crystal, symmetry, functional, result
GdOI, "P4/nmm, no. 129", r2SCAN+rVV10, mean Bader charge (Gd) 2.07 e; mean Bader charge (O) -1.37 e; mean Bader charge (I) -0.70 e
BiSnSe, "R3m, no. 160", r2SCAN+rVV10, mean Bader charge (Bi) 0.05 e; mean Bader charge (Sn) 0.80 e; mean Bader charge (Se) -0.85 e
La₃MgN, "Pm3̄m, no. 221", r2SCAN+rVV10, mean Bader charge (La) 0.93 e; mean Bader charge (Mg) -0.93 e; mean Bader charge (N) -1.87 e
PbS, "I4/mmm, no. 139", r2SCAN+rVV10, mean Bader charge (Pb) 1.01 e; mean Bader charge (S) -1.01 e
TaNiCuAl, "F4̄3m, no. 216", r2SCAN meta-GGA, mean Bader charge (Ta) 1.08 e; mean Bader charge (Ni) -1.46 e; mean Bader charge (Cu) -1.09 e; mean Bader charge (Al) 1.47 e
FePd₆Zn₂, "P4₂/mnm, no. 136", r2SCAN meta-GGA, mean Bader charge (Fe) 0.83 e; mean Bader charge (Pd) -0.31 e; mean Bader charge (Zn) 0.51 e
RhPdGe, "Pnma, no. 62", r2SCAN meta-GGA, mean Bader charge (Rh) -0.35 e; mean Bader charge (Pd) -0.14 e; mean Bader charge (Ge) 0.49 e
DySe₂, "P4/nmm, no. 129", r2SCAN meta-GGA, mean Bader charge (Dy) 1.88 e; mean Bader charge (Se) -0.94 e
ScMg₃Pt₃, "Cmmm, no. 65", r2SCAN meta-GGA, mean Bader charge (Sc) 1.60 e; mean Bader charge (Mg) 1.55 e; mean Bader charge (Pt) -2.08 e
LiCu2MnCl6, C2/c, r2SCAN+U, mean Bader charge (Li) 0.92 e; mean Bader charge (Cu) 0.87 e; mean Bader charge (Mn) 1.46 e; mean Bader charge (Cl) -0.69 e
Ba2YbAmO6, C2/m, r2SCAN meta-GGA, mean Bader charge (Ba) 1.58 e; mean Bader charge (Yb) 2.13 e; mean Bader charge (Am) 2.40 e; mean Bader charge (O) -1.28 e
BiCuOS, "P4/nmm, no. 129", r2SCAN meta-GGA, mean Bader charge (Bi) 1.82 e; mean Bader charge (Cu) 0.47 e; mean Bader charge (O) -1.24 e; mean Bader charge (S) -1.05 e
KAgTeI₆, "P312, no. 149", r2SCAN+rVV10, mean Bader charge (K) 0.83 e; mean Bader charge (Ag) 0.41 e; mean Bader charge (Te) 0.94 e; mean Bader charge (I) -0.36 e
SmNiAs, "P6̄m2, no. 187", r2SCAN meta-GGA, mean Bader charge (Sm) 1.62 e; mean Bader charge (Ni) -0.50 e; mean Bader charge (As) -1.13 e
HoMoO₄Br, "P1̄, no. 2", r2SCAN meta-GGA, mean Bader charge (Ho) 2.25 e; mean Bader charge (Mo) 2.77 e; mean Bader charge (O) -1.08 e; mean Bader charge (Br) -0.70 e
NaBi₅Ta₄O₁₈, "Cm, no. 8", r2SCAN meta-GGA, mean Bader charge (Na) 0.89 e; mean Bader charge (Bi) 1.99 e; mean Bader charge (Ta) 3.02 e; mean Bader charge (O) -1.27 e